{"compound": "Ca2N2F", "space_group": "C2/c, No. 15", "method": "r²SCAN + spin-orbit coupling", "remark": "The undoped crystal's own electrons and holes change the coefficient by 10 μV/K or more up to 10²¹ per cm³ at 300 K, up to 10²¹ at 600 K and up to 10²¹ at 900 K, and the second set's often at heavier doping and lower temperature too. Those values, of which some even have their sign reversed, hang on the overlap, and on giving electrons and holes the same relaxation time. r2SCAN can close a real gap. HSE06 gives these bands no gap", "undoped Seebeck coefficient along the best-conducting direction at 300 K [μV/K]": 0, "undoped Seebeck coefficient along the best-conducting direction at 600 K [μV/K]": -1, "undoped Seebeck coefficient along the best-conducting direction at 900 K [μV/K]": -2, "undoped Seebeck coefficient along the second-best conducting direction at 300 K [μV/K]": -1, "undoped Seebeck coefficient along the second-best conducting direction at 600 K [μV/K]": -3, "undoped Seebeck coefficient along the second-best conducting direction at 900 K [μV/K]": -4}
{"compound": "In2Te2S", "space_group": "I41md, No. 109", "method": "r²SCAN + spin-orbit coupling", "Seebeck coefficient α at 900 K without doping [μV/K]": 213}
{"compound": "BaCdGe", "space_group": "P63/mmc, No. 194", "method": "HSE06 + spin-orbit coupling", "thermoelectric power of the undoped crystal parallel to the a axis at 300 K [μV/K]": -6, "thermoelectric power of the undoped crystal parallel to the a axis at 600 K [μV/K]": 8, "thermoelectric power of the undoped crystal parallel to the a axis at 900 K [μV/K]": 15, "Seebeck tensor component S_cc at 300 K without doping [μV/K]": -45, "Seebeck tensor component S_cc at 600 K without doping [μV/K]": -54, "Seebeck tensor component S_cc at 900 K without doping [μV/K]": -56}
{"compound": "SnTa3S6", "space_group": "P63/mcm, No. 193", "method": "r²SCAN + spin-orbit coupling", "remark": "The undoped crystal's own electrons and holes change the coefficient by 10 μV/K or more up to 10²¹ per cm³ at 300 K, up to 10²¹ at 600 K and up to 10²¹ at 900 K, and the second set's often at heavier doping and lower temperature too. Those values hang on the overlap, and on giving electrons and holes the same relaxation time. r2SCAN can close a real gap. HSE06 gives these bands no gap", "Seebeck coefficient α at 300 K without doping [μV/K]": 12, "Seebeck coefficient α at 600 K without doping [μV/K]": 22, "Seebeck coefficient α at 900 K without doping [μV/K]": 32}
{"compound": "K5Te3", "space_group": "I4/m, No. 87", "method": "HSE06 + spin-orbit coupling", "Seebeck coefficient α at 600 K without doping [μV/K]": -636, "Seebeck coefficient α at 900 K without doping [μV/K]": -431}
{"compound": "ScCuSi", "space_group": "P-62m, No. 189", "method": "r²SCAN + spin-orbit coupling", "remark": "The undoped crystal's own electrons and holes change the coefficient by 10 μV/K or more up to 10²¹ per cm³ at 300 K, up to 10²¹ at 600 K and up to 10²¹ at 900 K, and the second set's often at heavier doping and lower temperature too. Those values, of which some even have their sign reversed, hang on the overlap, and on giving electrons and holes the same relaxation time. r2SCAN can close a real gap. HSE06 gives these bands no gap", "Seebeck coefficient α at 300 K without doping [μV/K]": -8, "Seebeck coefficient α at 600 K without doping [μV/K]": -10, "Seebeck coefficient α at 900 K without doping [μV/K]": -4}
{"compound": "MgSnSb2", "space_group": "I-42d", "method": "HSE06 + spin-orbit coupling", "Seebeck coefficient α at 600 K without doping [μV/K]": -355, "Seebeck coefficient α at 900 K without doping [μV/K]": -182}
{"compound": "AgCuZnSiTe4", "space_group": "I-4, No. 82", "method": "r²SCAN + spin-orbit coupling", "remark": "The undoped crystal's own electrons and holes change the coefficient by 10 μV/K or more up to 10¹⁹ per cm³ at 600 K and up to 10¹⁹ at 900 K, and the second set's often at heavier doping and lower temperature too. Those values, of which some even have their sign reversed, hang on the gap, and on giving electrons and holes the same relaxation time. r2SCAN usually makes a gap too narrow. HSE06 gives these bands a gap of 0.79 eV", "Seebeck coefficient α at 300 K without doping [μV/K]": -264, "Seebeck coefficient α at 600 K without doping [μV/K]": -165, "Seebeck coefficient α at 900 K without doping [μV/K]": -113}
{"compound": "Ga2Te5", "space_group": "I4/m, No. 87", "method": "r²SCAN + spin-orbit coupling", "remark": "The undoped crystal's own electrons and holes change the coefficient by 10 μV/K or more up to 10¹⁸ per cm³ at 900 K, and the second set's often at heavier doping and lower temperature too. Those values hang on the gap, and on giving electrons and holes the same relaxation time. r2SCAN usually makes a gap too narrow. HSE06 gives these bands a gap of 1.44 eV", "Seebeck coefficient α at 600 K without doping [μV/K]": -345, "Seebeck coefficient α at 900 K without doping [μV/K]": -216}
{"compound": "Be2GeSiAs4", "space_group": "I-4, No. 82", "method": "HSE06 + spin-orbit coupling", "thermoelectric power of the undoped crystal parallel to the a axis at 600 K [μV/K]": -36, "thermoelectric power of the undoped crystal parallel to the a axis at 900 K [μV/K]": 32, "Seebeck tensor component S_cc at 600 K without doping [μV/K]": 157, "Seebeck tensor component S_cc at 900 K without doping [μV/K]": 187}
{"compound": "AgCuGa2Te2Se2", "space_group": "C2, No. 5", "method": "r²SCAN + spin-orbit coupling", "remark": "The undoped crystal's own electrons and holes change the coefficient by 10 μV/K or more up to 10¹⁸ per cm³ at 600 K and up to 10¹⁹ at 900 K, and the second set's often at heavier doping and lower temperature too. Those values, of which some even have their sign reversed, hang on the gap, and on giving electrons and holes the same relaxation time. r2SCAN usually makes a gap too narrow. HSE06 gives these bands a gap of 1.07 eV", "undoped Seebeck coefficient along the best-conducting direction at 300 K [μV/K]": -568, "undoped Seebeck coefficient along the best-conducting direction at 600 K [μV/K]": -309, "undoped Seebeck coefficient along the best-conducting direction at 900 K [μV/K]": -212, "undoped Seebeck coefficient along the second-best conducting direction at 300 K [μV/K]": -658, "undoped Seebeck coefficient along the second-best conducting direction at 600 K [μV/K]": -329, "undoped Seebeck coefficient along the second-best conducting direction at 900 K [μV/K]": -226}
{"compound": "filled skutterudite ThRu4P12", "method": "r²SCAN + spin-orbit coupling", "remark": "The undoped crystal's own electrons and holes change the coefficient by 10 μV/K or more up to 10¹⁸ per cm³ at 300 K, up to 10¹⁹ at 600 K and up to 10²⁰ at 900 K, and the second set's often at heavier doping and lower temperature too. Those values hang on the gap, and on giving electrons and holes the same relaxation time. r2SCAN usually makes a gap too narrow. HSE06 gives these bands a gap of 0.37 eV", "Seebeck coefficient α at 300 K without doping [μV/K]": 141, "Seebeck coefficient α at 600 K without doping [μV/K]": 77, "Seebeck coefficient α at 900 K without doping [μV/K]": 60}
{"compound": "Cu2HgGeSe3S", "space_group": "Cm", "method": "r²SCAN + spin-orbit coupling", "remark": "The undoped crystal's own electrons and holes change the coefficient by 10 μV/K or more up to 10¹⁹ per cm³ at 300 K, up to 10²⁰ at 600 K and up to 10²⁰ at 900 K, and the second set's often at heavier doping and lower temperature too. Those values, of which some even have their sign reversed, hang on the gap, and on giving electrons and holes the same relaxation time. r2SCAN usually makes a gap too narrow. HSE06 gives these bands a gap of 0.58 eV", "undoped Seebeck coefficient along the best-conducting direction at 300 K [μV/K]": -51, "undoped Seebeck coefficient along the best-conducting direction at 600 K [μV/K]": -40, "undoped Seebeck coefficient along the best-conducting direction at 900 K [μV/K]": -48, "undoped Seebeck coefficient along the second-best conducting direction at 300 K [μV/K]": -93, "undoped Seebeck coefficient along the second-best conducting direction at 600 K [μV/K]": -73, "undoped Seebeck coefficient along the second-best conducting direction at 900 K [μV/K]": -85}
{"compound": "ZnSnAsP", "space_group": "R3m, No. 160", "method": "r²SCAN + spin-orbit coupling", "remark": "The undoped crystal's own electrons and holes change the coefficient by 10 μV/K or more up to 10¹⁹ per cm³ at 600 K and up to 10¹⁹ at 900 K, and the second set's often at heavier doping and lower temperature too. Those values, of which some even have their sign reversed, hang on the gap, and on giving electrons and holes the same relaxation time. r2SCAN usually makes a gap too narrow. HSE06 gives these bands a gap of 0.57 eV", "Seebeck coefficient α at 300 K without doping [μV/K]": -235, "Seebeck coefficient α at 600 K without doping [μV/K]": -143, "Seebeck coefficient α at 900 K without doping [μV/K]": -132}
{"compound": "KLi2As", "space_group": "Pmmn, No. 59", "method": "HSE06 + spin-orbit coupling", "Seebeck coefficient α at 900 K without doping [μV/K]": -292}
{"compound": "BiInTe", "space_group": "Pnma, No. 62", "method": "r²SCAN + spin-orbit coupling", "remark": "The undoped crystal's own electrons and holes change the coefficient by 10 μV/K or more up to 10¹⁹ per cm³ at 600 K and up to 10²⁰ at 900 K, and the second set's often at heavier doping and lower temperature too. Those values, of which some even have their sign reversed, hang on the gap, and on giving electrons and holes the same relaxation time. r2SCAN usually makes a gap too narrow. HSE06 gives these bands a gap of 0.37 eV", "Seebeck tensor component S_cc at 300 K without doping [μV/K]": -260, "Seebeck tensor component S_cc at 600 K without doping [μV/K]": -124, "Seebeck tensor component S_cc at 900 K without doping [μV/K]": -119}